At the r2SCAN level, Pd8Al2Sb [C2/m] shows a bulk modulus of 144 GPa. At the HSE06 level, the F-N pair (F_{O}–N_{O}) in monoclinic gallium oxide (remark: F_O–N_O(+4) may not be converged; shallow levels aren't counted) shows a highest stable charge of 4 e. At the r2SCAN level, ordered V3W0.5Mo1.5 [#11] shows an electrons per atom (filled shells, V 3d) of 3.9, a band centre from the Fermi level (filled shells, V 3d) of -1.56 eV, an electrons per atom (filled shells, W 5d) of 5.1, a band centre from the Fermi level (filled shells, W 5d) of -2.21 eV, an electrons per atom (filled shells, Mo 4d) of 5.4 and a band centre from the Fermi level (filled shells, Mo 4d) of -2.15 eV. At the r2SCAN+U+rVV10 level, SnVCl6 [P-31c] shows a band centre from the valence band top (filled shells, Cl 3p) of -3.52 eV. At the r2SCAN level, La2Cr2Ge2N [#12] shows a Neel temperature of 922 K, a mean field temperature of 1360 K, a magnon bandwidth of 298 meV and a fastest magnon speed of 81 km/s. According to r2SCAN, Sc4HfN5 [#71] has a plasma frequency of 4.42 eV, a rms Fermi velocity of 7.93 ×10⁵ m/s, a resistivity times mean free path of 20.7 ×10⁻¹⁶ Ω m², a lowest plasma frequency of 4.02 eV, a highest plasma frequency of 4.72 eV and a resistivity times mean free path along best axis of 18.0 ×10⁻¹⁶ Ω m². According to r2SCAN, MnAlSi [Fdd2] has a density of 5.11 g/cm³ and a cohesive energy of 4.06 eV/atom. At the r2SCAN level, Ca4Ag3Au [#123] shows an interband ε2 (0.5 eV) of 7.3, an interband ε2 (0.75 eV) of 3.0, an interband ε2 (1 eV) of 3.0, an interband ε2 (1.25 eV) of 4.7, an interband ε2 (1.5 eV) of 5.5 and an interband ε2 (2 eV) of 7.2. At the r2SCAN+SOC level, conduction-band electrons in ZnInON [#26] (remark: The undoped crystal's own electrons and holes change the coefficient by 10 μV/K or more up to 10¹⁸ per cm³ at 600 K and up to 10¹⁹ at 900 K, and the second set's often at heavier doping and lower temperature too. Those values hang on the gap, and on giving electrons and holes the same relaxation time. r2SCAN usually makes a gap too narrow. HSE06 gives these bands a gap of 1.10 eV) shows a Seebeck coefficient at 900 K (doping 1e+18 per cm³) of -91 μV/K and a Seebeck coefficient at 900 K (doping 1e+19 per cm³) of -108 μV/K. According to HSE06, Sr2CaPN [#123] has a calculated band gap of 1.07 eV. At the r2SCAN+rVV10 level, K2BaNpS4 [P2/m] shows a net moment of 0.38 μB/atom. At the r2SCAN+rVV10 level, Tl2SnCl4F2 [#12] shows an energy above hull of 19 meV/atom, a cohesive energy of 3.37 eV/atom, a density of 5.38 g/cm³ and a formation energy with spin-orbit coupling of -1.639 eV/atom. According to r2SCAN, dehydroxylated pyrophyllite (Al2Si4O11) has a band edge's slope at 300 K (conduction edge at a fixed lattice) of -0.31 meV/K, a band edge's zero point shift (conduction edge at a fixed lattice) of -243 meV and a band edge's shift at 300 K (conduction edge at a fixed lattice) of -293 meV. At the r2SCAN level, Cu2MnGeS4 [I-42m] (at 600 K) shows a cubic forces at classical thermal displacements percent of harmonic of 30, a four phonon percent of heat carrying phonons scattering of 29 and a tunnelling percent of conductivity of 8. According to r2SCAN, Ba3Ta5O15 [#127] has a bulk modulus of 188 GPa. According to HSE06, a Ti dopant on a Bi site (Ti_{Bi}) in Ca2BiAsO6 [#36] (1 in 4) has a substitution energy of -3.83 eV. According to r2SCAN, Pd12AlSn3 [#123] has a unscreened plasma energy of free electrons of 3.05 eV, a least unscreened plasma energy over polarisations of 2.74 eV, a plasmonic quality −ε1/ε2 at 633 nm of 0.21, a sunlight absorbed by an opaque piece of 36 %, a daylight through a 10 nm film of 15 % and a width of hyperbolic range of 0.00 eV. According to r2SCAN, La8O8Te3Se [#123] (at 300 K) has a lattice thermal conductivity (a) of 8.0 W/(m K), a lattice thermal conductivity (b) of 8.0 W/(m K) and a lattice thermal conductivity (c) of 2.1 W/(m K). At the r2SCAN level, Ta2FePd9 [#123] shows a largest spin moment within a sphere of 3.45 μB. According to r2SCAN+rVV10, Tl2Bi8S13 [C2/m] has a field gradient Vzz (Tl) of -6.48 ×10²¹ V/m² and a field gradient's asymmetry (Tl) of 0.72. At the r2SCAN with HSE06 band edges level, a Ca-site vacancy (V_{Ca}) in γ-tricalcium phosphate (site 6c at 0 0 0.2, in the growth that favours it most) (remark: further charges may be stable) shows a formation energy with Fermi level in mid gap of -2.17 eV. At the r2SCAN+rVV10 level, Tl2ThPuSe4 [P2/m] shows a nearest neighbours (Th–Se) of 2.91 Å, a nearest neighbours (Pu–Se) of 2.98 Å and a nearest neighbours (Tl–Se) of 3.28 Å. According to r2SCAN+rVV10, RaTeSe2 [Pm] has a mean interband ε2 from 800 to 2500 nm of 20. At the r2SCAN+U+rVV10 level, titanium oxybromide [#59] (at 300 K) shows a lattice thermal conductivity within one 100 nm grain (a) of 7.6 W/(m K), a lattice thermal conductivity within one 100 nm grain (b) of 11 W/(m K) and a lattice thermal conductivity within one 100 nm grain (c) of 0.57 W/(m K). Experiment gives Mg(ClO4)2 (P21/c) a density of 2.6 g/cm³ (anhydrous). According to r2SCAN, magnesium perchlorate [#14] has a density of 2.62 g/cm³, an energy above competing phases of 83 meV/atom and a cohesive energy of 2.99 eV/atom. According to HSE06, Sn2Te3 [#166] has a net moment of 0.00 μB/atom. According to r2SCAN+rVV10, CaBi4 [#15] has a resistivity times mean free path along worst axis of 30.1 ×10⁻¹⁶ Ω m². Experiment gives CsF (Fm-3m) a formation enthalpy of -127 kcal/mol (rock salt). At the r2SCAN level, rock-salt CsF [Fm-3m] shows an energy of formation of -2.86 eV/atom. At the r2SCAN with HSE06 band edges level, a C dopant on a N site (C_{N}) in β-Ca3Al2N4 (site 8f at 0.12 0.32 0.02, in the growth that favours it most) shows a formation energy with Fermi level at valence band top (charge 0) of 1.83 eV and a formation energy with Fermi level at valence band top (charge -1) of 3.32 eV. According to r2SCAN+SOC, HoNiSb [F-43m] (remark: The undoped crystal's own electrons and holes change the coefficient by 10 μV/K or more up to 10¹⁹ per cm³ at 600 K and up to 10²⁰ at 900 K, and the second set's often at heavier doping and lower temperature too. Those values hang on the gap, and on giving electrons and holes the same relaxation time. In the DFT code and without spin-orbit coupling, HSE06 gives these bands a gap of 0.44 eV) has a undoped conductivity over relaxation time (300 K) of 0.0028 ×10¹⁸ per Ω m s, a undoped conductivity over relaxation time (600 K) of 0.33 ×10¹⁸ per Ω m s and a undoped conductivity over relaxation time (900 K) of 2.0 ×10¹⁸ per Ω m s. At the r2SCAN level, Co3FeS4 [#215] shows a nearest neighbours (Fe–S) of 2.23 Å and a nearest neighbours (Co–S) of 2.26 Å. According to optPBE-vdW, Hf2TaIr [P4/mmm] (on the lattice of Hf2TaNi) has a lowest optical phonon at the zone centre (negative if imaginary) of 102.0 cm⁻¹.